We ran GGA-PBEsol on Na₅H₄F (space group C2/m) and found that its conventional cell volume (20 atoms) is 268.4 Å³ and its volume per atom is 13.42 Å³.
We ran SCAN on phenacite-type lithium molybdate and found that its cell volume V (hexagonal axes) is 1681 Å³ and its number of formula units Z is 18.
We ran r²SCAN on AlNa₄Si₇ON₁₁ (space group P1) and found that its unit cell volume (24 atoms) is 256.6 Å³.
We ran r²SCAN on Sr6YSc(BO3)6 (space group R-3) and found that its cell volume V (hexagonal axes, Z = 3) is 1205 Å³.
When SnAuPd₂ (space group P4/mmm) is calculated with WC, the unit cell volume (Z = 2) is 133.1 Å³ and the volume per atom is 16.64 Å³.
We ran r²SCAN on BiSnSr₄ (space group P4/mmm) and found that its unit cell volume (6 atoms) is 254.0 Å³.
We ran PET-OMat-S (machine-learned potential) on In₂LiAsS₂ (space group I-4m2) and found that its cell volume is 304.7 Å³ and its number of formula units Z is 2.
When cadmium antimonide (space group Immm) is calculated with r²SCAN, the unit cell volume is 102.8 Å³ and the number of atoms in the cell is 4.
We ran GGA-PBEsol on LaAu2Al (space group R-3m) and found that its unit cell volume (hexagonal axes) is 264.2 Å³ and its number of formula units Z is 3.
We ran r²SCAN on InPd₅Sr₁₂ (space group Immm) and found that its conventional cell volume is 1259 Å³, its number of atoms in the cell is 36 and its volume per atom is 34.96 Å³.
When Sc₈MgSiS₁₀ (space group P-1) is calculated with r²SCAN, the unit-cell volume is 396.0 Å³ and the number of formula units Z is 1.
When U₃MnLi₃S₈ (space group R-3m) is calculated with r²SCAN, the volume of the conventional unit cell (hexagonal axes) is 975.6 Å³, the number of formula units Z is 3 and the volume per atom is 21.68 Å³.
When In₃Cd₃P₃Se₂S (space group Cm) is calculated with MACE-MPA-0 (machine-learned potential), the cell volume V is 656.6 Å³ and the number of formula units Z is 2.
When CdZn₇Ba₂ (space group P-4m2) is calculated with GGA-PBEsol, the volume of the unit cell is 218.9 Å³ and the number of formula units Z is 1.
When LaZnGe (space group P6/mmm) is calculated with MACE-MPA-0 (machine-learned potential), the conventional cell volume (Z = 2) is 144.4 Å³ and the volume per atom is 24.06 Å³.
When Sn5S6Se4 (space group C2/m) is calculated with rVV10, the volume of the unit cell is 750.1 Å³ and the number of formula units Z is 2.